DFT-r2SCAN gives MAX-phase Ti$_{2}$GeC a v$_{F}$,rms of 0.51 ×10⁶ m/s, a logarithmic average phonon frequency ω$_{log}$ of 25 meV, a λ-weighted rms phonon frequency √⟨ω²⟩ of 36 meV, a λ⟨ω²⟩ of 470 meV², a median phonon energy weighted by α²F(ω)/ω of 28 meV and a highest phonon energy ħω_max of 82 meV.

PBEsol + spin-orbit coupling gives ZrHg3 (Pm-3m) a v$_{F}$,rms of 0.41 ×10⁶ m/s, a logarithmic average phonon frequency ω$_{log}$ of 8.3 meV, a λ-weighted rms phonon frequency √⟨ω²⟩ of 10 meV, a λ⟨ω²⟩ of 56 meV², a median phonon energy weighted by α²F(ω)/ω of 7.8 meV and a highest phonon energy ħω_max of 20 meV.

DFT-r2SCAN gives ThCoGa (P-62m) a v$_{F}$,rms of 0.33 ×10⁶ m/s, a logarithmic average phonon frequency ω$_{log}$ of 12 meV, a λ-weighted rms phonon frequency √⟨ω²⟩ of 14 meV, a λ⟨ω²⟩ of 97 meV², a median phonon energy weighted by α²F(ω)/ω of 13 meV and a highest phonon energy ħω_max of 31 meV.

PBEsol + spin-orbit coupling predicts that hexagonal intermetallic Ba$_{5}$Ga$_{5}$Sn (P-6m2) has a v$_{F}$,rms of 0.47 ×10⁶ m/s, a logarithmic average phonon frequency ω$_{log}$ of 7.8 meV, a λ-weighted rms phonon frequency √⟨ω²⟩ of 9.9 meV, a λ⟨ω²⟩ of 48 meV², a median phonon energy weighted by α²F(ω)/ω of 7.7 meV and a highest phonon energy ħω_max of 25 meV.